Calculated properties

crystal; symmetry; theory; computed single-spin-channel band gap [eV]
SrMn7O12; Im-3; DFT-HSE06; 4.77
MgNa2Rb3F9; #164; DFT-HSE06; 9.16
Cu2NaF8; #12; DFT-HSE06; 2.92
Pu3PaK4S8; #166; DFT-HSE06; 3.87
CaNi2O4; Cmcm; DFT-HSE06; 2.83
K3Cu2RhF9; P-3m1; DFT-HSE06; 3.30
Ni4Ag3SrO12; #204; DFT-HSE06; 2.55
Cd2RbCs3F9; #164; DFT-HSE06; 6.69
Cr4P7O24; #2; DFT-HSE06; 5.40
ZnCdNaF6; #102; DFT-HSE06; 6.99